First-principles data

| formula | space group | theory | result |
|---|---|---|---|
| MnZrB2O6 | R-3, #148 | r2SCAN+U | shear modulus 66.9 GPa; Young's modulus 174 GPa; Poisson ratio 0.30; density 4.21 g/cm³; hydrostatic bulk modulus 141 GPa; universal anisotropy index 0.85 |
| AgAu4Zn5 | P4/mmm | DFT (r2SCAN) | shear modulus 22.4 GPa; Young's modulus 63.6 GPa; Poisson ratio 0.42; density 13 g/cm³; hydrostatic bulk modulus 130 GPa; universal anisotropy index 13 |
| alpha-LiSiON | - | DFT (r2SCAN) | shear modulus 90 GPa; Young's modulus 213 GPa |
| Ti3O3N2 | Cmcm | DFT (r2SCAN) | shear modulus 91.8 GPa; Young's modulus 238 GPa; Poisson ratio 0.30; density 3.99 g/cm³; hydrostatic bulk modulus 195 GPa; universal anisotropy index 0.65 |
| Bi2AuNi | P-3m1, #164 | DFT (r2SCAN) | shear modulus 26 GPa; Young's modulus 71 GPa |
| PdNiBi2O6 | P21/c, #14 | r2SCAN+U | shear modulus 59.4 GPa; Young's modulus 151 GPa; Poisson ratio 0.27; density 9.20 g/cm³; hydrostatic bulk modulus 110 GPa; universal anisotropy index 0.31 |
| IrY2CaO6 | P21/c, #14 | DFT (r2SCAN) | shear modulus 44.4 GPa; Young's modulus 121 GPa; Poisson ratio 0.36; density 6.66 g/cm³; hydrostatic bulk modulus 143 GPa; universal anisotropy index 0.86 |
| FeNbF6 | P-1 | r2SCAN+U | shear modulus 16.8 GPa; Young's modulus 37.1 GPa; Poisson ratio 0.10; density 3.82 g/cm³; hydrostatic bulk modulus 10.7 GPa; universal anisotropy index 5.8 |
| Sm3Si6N11 | P4bm, #100 | DFT (r2SCAN) | shear modulus 107 GPa; Young's modulus 262 GPa |
| SnZn2Rh4V | P4/mmm, #123 | DFT (r2SCAN) | shear modulus 78.0 GPa; Young's modulus 207 GPa; Poisson ratio 0.33; density 10.4 g/cm³; hydrostatic bulk modulus 200 GPa; universal anisotropy index 0.64 |
| AuPd6Mn2 | Fmmm, #69 | DFT (r2SCAN) | shear modulus 51.4 GPa; Young's modulus 139 GPa; Poisson ratio 0.35; density 11.5 g/cm³; hydrostatic bulk modulus 159 GPa; universal anisotropy index 2.0 |
| Pt3VLa2Ge4 | P-4m2, #115 | DFT (r2SCAN) | shear modulus 53.9 GPa; Young's modulus 142 GPa; Poisson ratio 0.31; density 10.2 g/cm³; hydrostatic bulk modulus 127 GPa; universal anisotropy index 0.25 |
| Al2AuPtTi2 | P-6m2, #187 | DFT (r2SCAN) | shear modulus 67.1 GPa; Young's modulus 176 GPa; Poisson ratio 0.31; density 9.44 g/cm³; hydrostatic bulk modulus 153 GPa; universal anisotropy index 0.39 |
| vacancy-ordered double perovskite cesium chlorostannate | Fm-3m, #225 | r2SCAN+rVV10 | shear modulus 9 GPa; Young's modulus 22 GPa |
| Mn2NbV3P6O24 | P1, #1 | r2SCAN+U | shear modulus 52.7 GPa; Young's modulus 140 GPa; Poisson ratio 0.33; density 3.40 g/cm³; hydrostatic bulk modulus 135 GPa; universal anisotropy index 0.24 |
| GaAlP2O8 | P3121, #152 | DFT (r2SCAN) | shear modulus 31 GPa; Young's modulus 73 GPa |
| Y4SnGeN2 | P-6m2 | DFT (r2SCAN) | shear modulus 62.5 GPa; Young's modulus 156 GPa; Poisson ratio 0.25; density 5.96 g/cm³; hydrostatic bulk modulus 104 GPa; universal anisotropy index 0.03 |
| Zr5Te4 | I4/m, #87 | DFT (r2SCAN) | shear modulus 35 GPa; Young's modulus 90 GPa |
| Sc3Hf4Ir4Pt3Sb7 | Imm2 | DFT (r2SCAN) | shear modulus 70 GPa; Young's modulus 181 GPa |
| AlCo4Fe | C2/m, #12 | DFT (r2SCAN) | shear modulus 102 GPa; Young's modulus 258 GPa; Poisson ratio 0.26; density 7.72 g/cm³; hydrostatic bulk modulus 180 GPa; universal anisotropy index 1.4 |
| CsClF6 | R-3m | DFT (r2SCAN) | shear modulus 5.6 GPa; Young's modulus 14.8 GPa; Poisson ratio 0.31; density 3.27 g/cm³; hydrostatic bulk modulus 13.2 GPa; universal anisotropy index 2.2 |
| InBF4 (indium(I) tetrafluoroborate) | Pnma, #62 | DFT (r2SCAN) | shear modulus 4.7 GPa; Young's modulus 13.1 GPa; Poisson ratio 0.38; density 3.62 g/cm³; hydrostatic bulk modulus 18.4 GPa; universal anisotropy index 1.5 |
| Al2GaZnCa | I4mm, #107 | DFT (r2SCAN) | shear modulus 57.7 GPa; Young's modulus 136 GPa; Poisson ratio 0.18; density 3.97 g/cm³; hydrostatic bulk modulus 69.9 GPa; universal anisotropy index 0.07 |
| AlSiP | P3m1, #156 | DFT (r2SCAN) | shear modulus 56.0 GPa; Young's modulus 139 GPa; Poisson ratio 0.24; density 2.32 g/cm³; hydrostatic bulk modulus 90.6 GPa; universal anisotropy index 0.41 |
| Zn3Y2 | Cmcm, #63 | DFT (r2SCAN) | shear modulus 39 GPa; Young's modulus 97 GPa |
| Sn3La5Cl | P63/mcm, #193 | DFT (r2SCAN) | shear modulus 33.1 GPa; Young's modulus 82.9 GPa; Poisson ratio 0.25; density 6.40 g/cm³; hydrostatic bulk modulus 54.0 GPa; universal anisotropy index 0.19 |
| C10H15NO2S | P21, #4 | r2SCAN+rVV10 | shear modulus 5.5 GPa; Young's modulus 14.1 GPa; Poisson ratio 0.29; density 1.41 g/cm³; hydrostatic bulk modulus 11.1 GPa; universal anisotropy index 1.4 |
| CuNiBa2 | R3m, #160 | r2SCAN+rVV10 | shear modulus 6.0 GPa; Young's modulus 16.1 GPa; Poisson ratio 0.35; density 4.93 g/cm³; hydrostatic bulk modulus 17.4 GPa; universal anisotropy index 10 |
| PtNa2Se2 | Cmc21, #36 | DFT (r2SCAN) | shear modulus 15.1 GPa; Young's modulus 39.8 GPa; Poisson ratio 0.32; density 5.88 g/cm³; hydrostatic bulk modulus 34.7 GPa; universal anisotropy index 2.0 |
| Tc4FeGe3 | P-31m | DFT (r2SCAN) | shear modulus 92 GPa; Young's modulus 241 GPa |
| GaIrMnTa | F-43m, #216 | DFT (r2SCAN) | shear modulus 126 GPa; Young's modulus 324 GPa; Poisson ratio 0.29; density 14.7 g/cm³; hydrostatic bulk modulus 255 GPa; universal anisotropy index 0.09 |
| Ru3Sc4SrSb | P4/nmm, #129 | DFT (r2SCAN) | shear modulus 41 GPa; Young's modulus 106 GPa |